BaSe(100) deposited on BaO<sub>2</sub>(110), coincidence cell 2; r2SCAN+rVV10 with HSE06 band edges; barrier height for holes going from BaSe to BaO<sub>2</sub> 0.935 eV; barrier height for electrons going from BaO<sub>2</sub> to BaSe -0.255 eV
MgRh4Si6 (I-42m); r²SCAN (remark: metallic, and in good metals electrons carry most of the heat); bulk-to-shear modulus ratio 2.10; longitudinal wave speed c<sub>L</sub> 6.84 km/s; shear wave velocity 3.69 km/s; Debye velocity 4.12 km/s; Debye temperature T<sub>D</sub> 490 K; glass limit of κ<sub>lat</sub> 1.3 W m-1 K-1
Ta (Im-3m, cubic), Cu substitutional (CuTa), 1/32 substitution; HSEsol (remark: doubtful); near-Fermi-level density of states (DOS, window half-width ≈ 0.4 eV) 0.986 states/eV per atom
BaSi<sub>6</sub>ON<sub>8</sub> (Imm2, orthorhombic), S-for-N substitution (SN), growth environment most conducive to this defect, lattice site 4c (0.23, 0, 0.44); r2SCAN with HSE06 band edges; energy of formation for net charge 0 with the electron chemical potential at the VBM 4.15 eV; energy of formation for net charge -1 with the electron chemical potential at the VBM 8.28 eV
CsNCO (R3m, rhombohedral); HSE; D<sub>calc</sub> 2.627 g/cc; avg. NN distance r<sub>NN</sub> 1.690 Å; cell parameter a 4.777 Å; lattice parameter c 16.78 Å; mean distance d<sub>avg</sub> of the 6 nearest atoms from the Cs site 3.186 Å
yttrium ruthenium silicide (YRuSi) (P4/nmm, tetragonal), using the YFeSi cell parameters; PET-OMat-S (machine-learned potential); wavenumber of the lowest-lying optical phonon at the Brillouin zone centre (negative if imaginary) 141.2 1/cm
C<sub>7</sub>H<sub>15</sub>ClN<sub>2</sub>O (P2<sub>1</sub>, monoclinic); r2SCAN+rVV10; absolute value of the nuclear quadrupole coupling constant of chlorine 4.32 MHz; highest nuclear quadrupole resonance frequency of chlorine 2.23 MHz
CaZn<sub>2</sub>P<sub>2</sub>(0001) deposited on SrCaSn(100); r2SCAN+rVV10; work of separation 1.15 J/m^2; shortest interatomic distance across the interface 2.62 Å; interface dipole (ID) 2.23 eV
Cs<sub>2</sub>MoI<sub>2</sub>Cl<sub>4</sub> (I4/mmm, tetragonal); r2SCAN+U+rVV10; absolute value of the nuclear quadrupole coupling constant of molybdenum 6.37 MHz; highest nuclear quadrupole resonance frequency of molybdenum 1.91 MHz; main component V<sub>zz</sub> of the EFG tensor at I 43.8 ×10²¹ V/m²; η<sub>Q</sub>(I) 0.00; absolute value of the nuclear quadrupole coupling constant of iodine 729 MHz; highest nuclear quadrupole resonance frequency of iodine 219 MHz
manganese selenide (Mn<sub>3</sub>Se<sub>4</sub>) (Fd-3m, cubic); HSE (remark: not the ground state); near-Fermi-level density of states (DOS, window half-width ≈ 0.4 eV) 0.340 states/eV per atom; spin polarization near the Fermi level 100 %; largest local spin magnetic moment μ<sub>spin</sub> 4.506 Bohr magnetons
MgRh<sub>4</sub>Ga<sub>3</sub> intermetallic (R-3m, rhombohedral); r²SCAN; ω<sub>p</sub> 4.7 eV; rms Fermi velocity 0.71 ×10⁶ m/s; D(E<sub>F</sub>) including both spins 0.22 per eV per atom; EPC constant λ 0.07; λ<sub>tr</sub> 0.09; λ<sub>tr</sub>-weighted median phonon energy 18 meV
sodium cobalt fluoride (Na<sub>5</sub>CoF<sub>8</sub>) (Cmmm, orthorhombic); r2SCAN+U; volume 13.9 Å³ per atom
Ti<sub>2</sub>Ag<sub>3</sub> intermetallic (I4/mmm, tetragonal); PBEsol+DMFT; largest long-lived d-shell local moment in the paramagnetic state 0.662 Bohr magnetons; maximum equal-time d-shell moment 1.792 Bohr magnetons; quasiparticle mass renormalization 1.629
palladium indium selenide (Pd<sub>5</sub>InSe) (P4/mmm, tetragonal), (001)-oriented surface, top layer half a layer of Se, then 2 Pd; r²SCAN; mean in-plane tensile surface stress 1.8 N/m
Sr2ScPt4Ge3 (P-4m2); r²SCAN; absorption cross section per unit volume of a small sphere in water from 400 to 700 nm 19 μm²/μm³; absorption cross section per unit volume of a small sphere in water from 700 to 1350 nm 8.9 μm²/μm³
Ta4SiC2As (P-6m2); GGA-PBEsol (remark: without LO-TO splitting); highest Γ-point phonon frequency 647 1/cm
TiAl<sub>3</sub>(112) contact on CaSb<sub>2</sub>O<sub>6</sub>(10-12); r2SCAN+rVV10 with HSE06 band edges (remark: this method failed a lab check: a barrier's change between two metals on one substrate); Schottky barrier height for electrons 0.545 eV; Schottky barrier height for holes 4.26 eV
ScCo on AlP(001); r²SCAN; interfacial energy per unit area (γ<sub>int</sub>) 0.31 J/m^2
Y<sub>6</sub>NiIr intermetallic (Pmc2<sub>1</sub>, orthorhombic); r²SCAN; main component V<sub>zz</sub> of the EFG tensor at Ni 6.00 ×10²¹ V/m²; η<sub>Q</sub>(Ni) 0.49; absolute value of the nuclear quadrupole coupling constant of nickel 23.5 MHz; highest nuclear quadrupole resonance frequency of nickel 12.2 MHz
amorphous Hf<sub>0.54</sub>Si<sub>0.2</sub>Ta<sub>0.14</sub>Nb<sub>0.12</sub>O<sub>2.13</sub>; r2SCAN+rVV10 (remark: a learned potential made the glass); material density 7.121 g/cc; Young's modulus 110.997 GPa; average cation CN 5.601; mean bond length ⟨d⟩ 1.997 Å; formation energy per atom -3.341 eV/atom
Ti<sub>6</sub>Mo<sub>5</sub>Ni intermetallic (Cmmm, orthorhombic); r²SCAN; Im ε<sub>inter</sub> at ħω = 3 eV 19; Im ε<sub>inter</sub> at ħω = 5 eV 12
rubidium magnesium indium bromide (Rb<sub>2</sub>Mg<sub>2</sub>InBr<sub>7</sub>) (I4/mmm, tetragonal); r2SCAN+rVV10; formation enthalpy -1.62 eV/atom
cobalt platinum oxide (CoPt<sub>3</sub>O<sub>6</sub>) (P2<sub>1</sub>/m, monoclinic); r²SCAN; volume 11.6 Å³ per atom
NaICl<sub>6</sub> (C2/c, monoclinic); r2SCAN+rVV10; formation energy relative to the convex hull 30 meV per atom; atomisation energy per atom 2.04 eV/atom; D<sub>calc</sub> 2.76 g/cc; formation energy with SOC -0.729 eV/atom
tantalum ruthenium silicide (TaRu<sub>3</sub>Si<sub>2</sub>) (P4/mmm, tetragonal); r²SCAN; bulk modulus B<sub>0</sub> 277 GPa
RhIrPt<sub>2</sub> intermetallic (Pmm2, orthorhombic); r²SCAN; ρλ figure of merit along the worst transport axis 6.41 ×10⁻¹⁶ Ω m²
interface between Pt(111) and corundum-type In<sub>2</sub>O<sub>3</sub>(0001); r2SCAN+rVV10 (remark: this method failed a lab check: a work of adhesion's change between two substrates); work of separation 1.30 J/m^2; W<sub>adh</sub> (upper limit 2 × metal surface energy) 1.30 J/m^2; contact angle 112 °
calcium platinum gold germanide (Ca<sub>2</sub>PtAu<sub>3</sub>Ge<sub>4</sub>) (P-4m2, tetragonal); r²SCAN; platinum 5d occupation number per atom 9.1; mean energy of the filled platinum 5d states measured from the Fermi level -3.49 eV; gold 5d occupation number per atom 9.6; mean energy of the filled gold 5d states measured from the Fermi level -5.44 eV; germanium 4s occupation number per atom 1.6; mean energy of the filled germanium 4s states measured from the Fermi level -8.76 eV
gold indium silicide (Au<sub>4</sub>In<sub>2</sub>Si) (P2<sub>1</sub>/m, monoclinic); r²SCAN; absorption cross section per unit volume of a small sphere in water from 400 to 700 nm 14 μm²/μm³; absorption cross section per unit volume of a small sphere in water from 700 to 1350 nm 3.1 μm²/μm³
MnFe2PtNi2 (Pmmm); GGA-PBEsol; near-Fermi-level density of states (DOS, window half-width ≈ 0.4 eV) 0.950 states/eV per atom; largest local spin magnetic moment μ<sub>spin</sub> 2.928 Bohr magnetons
Ba<sub>2</sub>Pt<sub>3</sub>Ga intermetallic (Pmm2, orthorhombic); GGA-PBEsol; wavenumber of the lowest-lying optical phonon at the Brillouin zone centre (negative if imaginary) 44.95 1/cm
Ho<sub>3</sub>CuGeS<sub>7</sub> (P6<sub>3</sub>, hexagonal); r²SCAN (remark: 4f levels left out); formation energy relative to the convex hull 0.0 meV per atom; D<sub>calc</sub> 5.87 g/cc